{"compound": "CsLaSe2", "space_group": "R-3m", "method": "r2SCAN+rVV10", "cell volume (hexagonal axes) [Å³]": 428.9, "number of atoms in the cell": 12, "volume per atom [Å³]": 35.74}
{"compound": "TaRh3Zn2", "space_group": "P4/mmm", "method": "PBEsol", "cell volume (6 atoms) [Å³]": 84.64}
{"compound": "Ta", "space_group": "Im-3m", "method": "PBE", "unit cell volume (2 atoms) [Å³]": 36.59, "volume per atom [Å³]": 18.29}
{"compound": "VNiH3", "space_group": "Cmcm", "method": "r2SCAN", "unit cell volume [Å³]": 135.4, "number of formula units Z": 4, "volume per atom [Å³]": 6.770}
{"compound": "PtPd4Bi", "space_group": "C2/m", "method": "PBEsol", "cell volume [Å³]": 192.9, "number of atoms in the cell": 12}
{"compound": "Ca2ScBiO6", "space_group": "Fm-3m", "method": "PBEsol", "unit cell volume [Å³]": 541.6, "number of formula units Z": 4}
{"compound": "MnSiO3", "space_group": "R-3", "method": "r2SCAN", "unit cell volume (hexagonal axes, Z = 6) [Å³]": 283.4, "volume per atom [Å³]": 9.447}
{"compound": "CaGa3Al4", "space_group": "P4/mmm", "method": "LDA", "volume of the unit cell (8 atoms) [Å³]": 152.3, "volume per atom [Å³]": 19.04}